Calculated properties

According to PBE, the lithium hafnium zirconium oxide Li4HfZrO6 (No. 5) has a cell volume V (24 atoms) of 246.2 Å³. At the r²SCAN level, the protactinium hafnium tin nitride Pa2HfSnN4 (No. 123) shows a cell volume V (Z = 1) of 138.4 Å³ and a volume per atom of 17.30 Å³. At the rev-vdW-DF2 level, TiV3S2Se4Te2 (No. 156) shows a cell volume V of 246.5 Å³ and a number of atoms in the cell of 12. According to r2SCAN+rVV10+SOC, BaCd2 intermetallic (No. 74) has a cell volume V (12 atoms) of 370.8 Å³.